First-principles data

Formula, Space group, Functional, Result
Sc2MnRh3, "Cmmm, No. 65", r²SCAN, C44 71.9 GPa; C55 73.0 GPa; C66 72.5 GPa
Ni5CuAl2, "I4/mmm, No. 139", r²SCAN, C11 346 GPa; C12 74.3 GPa; C13 169 GPa; C33 252 GPa; C44 148 GPa; C66 60.6 GPa
TiTaSi, "P-62m, No. 189", r²SCAN, C11 325 GPa; C12 117 GPa; C13 137 GPa; C33 280 GPa; C44 123 GPa
HfTi3, "Pmmn, No. 59", r²SCAN, C44 48.5 GPa; C55 53.1 GPa; C66 51.6 GPa
MgGaON, "Pca2_1, No. 29", r²SCAN, C11 267 GPa; C12 110 GPa; C13 95.6 GPa; C22 244 GPa; C23 91.9 GPa; C33 279 GPa
Ca4La, "R-3m, No. 166", r²SCAN, C11 41.1 GPa; C12 13.6 GPa; C13 3.5 GPa; C33 50.0 GPa; C44 9.3 GPa; C14 -7.1 GPa
Nb2Pd2Pt, "Immm, No. 71", r²SCAN, C11 409 GPa; C12 169 GPa; C13 107 GPa; C22 348 GPa; C23 196 GPa; C33 351 GPa
LaNbO3(TeO3), P-1, r²SCAN, C45 -0.1 GPa; C46 9.3 GPa; C56 7.6 GPa
Mg2ZnN2, "C2/m, No. 12", r²SCAN, C46 -1.0 GPa
Cs4Mg3H10, "Cmce, No. 64", r²SCAN, C11 43.8 GPa; C12 10.5 GPa; C13 7.4 GPa; C22 39.2 GPa; C23 11.4 GPa; C33 44.0 GPa
Hf2ZrIr2In3, "Amm2, No. 38", r²SCAN, C11 170 GPa; C12 108 GPa; C13 108 GPa; C22 226 GPa; C23 112 GPa; C33 229 GPa
MnCrSbF6, "C2/c, No. 15", r2SCAN+U, C44 30.7 GPa; C55 12.5 GPa; C66 6.8 GPa; C15 3.2 GPa; C25 8.9 GPa; C35 10.9 GPa